formula	symmetry	functional	result
FTl	Pbcm, #57	vdW-DF-cx	unit cell volume 168.2 Å³; number of atoms in the cell 8
BaSrTi2O6	Fm-3m	MS2	unit cell volume (40 atoms) 496.6 Å³